DFT results

Q: What does HSE06 give for a randomly mixed alloy of ZnGeAsP (No. 122)?
A: The band gap from the valence band maximum to the conduction band edge near k = (0.14, 0, 1) is 1.69 eV.

Task: estimate the HSE06 result for a random alloy of SnSe0.75Te0.25 (Pnma).
Answer: band gap from the valence band maximum to the conduction band edge near k = (0, 0.3, 0.24) 1.22 eV and band gap from the valence band maximum to the conduction band edge near k = (0, 0.43, 0.1) 1.32 eV